Simulation summary

formula & symmetry & case & functional & result \\
\hline
Mg5ZnO6 & C2/m & Al on Zn's site & HSE & (+1/0) thermodynamic transition level above the valence band edge 5.46 eV; (+1/0) thermodynamic transition level below the conduction band edge 0.04 eV \\
ordered Mg$_{0.5}$Cd$_{0.5}$Te & I$\bar{4}$2d & H interstitial defect ($\mathrm{H_{i}}$) & HSE & (+1/−1) thermodynamic transition level above the valence band edge 1.33 eV; (+1/−1) thermodynamic transition level below the conduction band edge 1.12 eV \\